r2SCAN predicts that Al13Au9Y4 (P-6m2) has an absorption of a small sphere in water (400 to 700 nm) of 16 μm²/μm³ and an absorption of a small sphere in water (700 to 1350 nm) of 5.3 μm²/μm³.